compound	symmetry	theory	density of states within about 0.4 eV of the Fermi level [states/eV per atom]
tetragonal Ca2Cu6P5 (calcium copper phosphide)	I4/mmm	r2SCAN+D3(BJ)	0.191